At the G0W0 with spin-orbit coupling level, GaCa$_{6}$N$_{5}$ (P6$_{3}$/mcm) shows a computed band gap E$_{g}$ of 1.7 eV.
According to r2SCAN with hybrid band edges, amorphous Zn0.9Sr0.1O1 on GaN (remark: a learned potential made the glass) has a ΔE$_{v}$ (barrier for holes) of 0.393 eV.
At the r2SCAN+U level, spinel Co$_{2}$SiO$_{4}$ shows a G of 90.0 GPa, an E of 236 GPa, a negative ratio of transverse to axial strain of 0.31, a volumetric mass density of 5.15 g/cm3, a bulk modulus under hydrostatic loading of 212 GPa and an elastic anisotropy (universal index) of 0.01. In the lab, it shows a density of 5.17 g/cm³ (spinel) and a bulk modulus of 206 GPa (spinel, static compression XRD). In the lab, Co2SiO4 (Pnma) shows a Poisson's ratio of 0.317 (300 K, isotropic, derived from measured elastic moduli). In the lab, Co2SiO4 (phase not stated) shows a shear modulus of 62 GPa (300 K, isotropic average).
At the r²SCAN level, Pd$_{5}$CoAs (P4/mmm) shows a 450 nm reflectance of 60 %, a 550 nm reflectance of 61 %, a 633 nm reflectance of 60 % and a 650 nm reflectance of 60 %.
According to r²SCAN, ThSe$_{2}$O$_{7}$ (P2$_{1}$/c) has a ΔH$_{f}$ of -1.8 eV per atom.
According to r²SCAN, AlBAs$_{2}$ (P-4m2) has a lowest zone-center optical phonon frequency (negative if imaginary) of 84.54 cm^-1, a directionally averaged lattice thermal conductivity κ$_{L}$ at 300 K of 52.84 W/m·K, a κ$_{lat}$ ⊥ c at 300 K of 61.08 W/m·K and an average κ$_{L}$ at 300 K (isotopically pure) of 54.06 W/m·K.
At the r2SCAN+rVV10 level, a-AlHfO$_{x}$N$_{y}$ (Al:Hf = 82:18, O:N = 52:48) (remark: a learned potential made the glass; this method failed its lab check; its conductivities tend to be low) shows a vibrational thermal conductivity at 600 K in the Allen–Feldman model of 1.36 W/m·K.
At the r²SCAN level, Y4Ir2Au (R-3m) shows a compression modulus of 101 GPa.
At the r²SCAN level, the CuSeO$_{3}$ (01-1) surface (P-1) (terminated by Se (out of SeO) over O, half a plane of Cu, O (out of SeO) and O, from the bulk band edges) shows a conduction band minimum below the vacuum level of 5.2 eV.
According to r2SCAN+rVV10, copper(I) bromide (100) (F-43m) with a zinc tin phosphide (100) (I-42d) overlayer, fit 2 has an interface separation work (W$_{sep}$) of 1.10 J m-2, a minimum atom–atom separation across the interface of 2.17 Å and a dipole at the interface of -0.42 eV.
At the r2SCAN+rVV10 level, Ga$_{2}$RaSe$_{4}$ (Cccm) shows a computed direct band gap with SOC of 2.39 eV.
According to r2SCAN with HSE06 band edges, the $\mathrm{Se_{P}}$ defect in Cu$_{2}$P$_{7}$ (C2/m) (Wyckoff position 8j (0.12, 0.34, 0.17), chemical potential limit giving the lowest defect formation energy) has a formation energy with the Fermi level at midgap of 0.91 eV.
At the EAM (force field) level, AgW$_{3}$ (Immm) (remark: doubtful: it relaxed to a cell whose proportions differ from the given one's by over 8%) shows a lowest zone-center optical phonon frequency (negative if imaginary) of 103.1 cm^-1.
At the r2SCAN+rVV10 level, Ia-3 Gd2O3(110) on Pnma Sb2S3(100) shows an interface separation energy of 0.626 J m-2, a closest atomic contact across the interface of 2.01 Å and an interfacial dipole energy of -1.31 eV.
At the r2SCAN shifted to the HSE06 gap level, ScTm$_{2}$Tl$_{3}$S$_{6}$ (C2/m) (remark: 4f levels left out) shows a computed E$_{onset}$ − E$_{g}$ of 1.36 eV, an E$_{onset}$ (direct absorption, α = 10/μm) of 3.38 eV, a 589 nm absorption coefficient due to k-conserving transitions of 0.00 per μm and a theoretical maximum power conversion efficiency of a 0.5 μm thick solar cell from direct absorption of 3.4 %.
According to r²SCAN, Sn5As4S (I4/mmm) has a 5s-projected electron count per Sn site in the occupied bands of 1.6, an occupied Sn 5s band centre relative to E$_{F}$ of -6.65 eV, a 5p-projected electron count per Sn site in the occupied bands of 2.0, a 4s-projected electron count per As site in the occupied bands of 1.7, an occupied As 4s band centre relative to E$_{F}$ of -10.89 eV and a 4p-projected electron count per As site in the occupied bands of 3.6.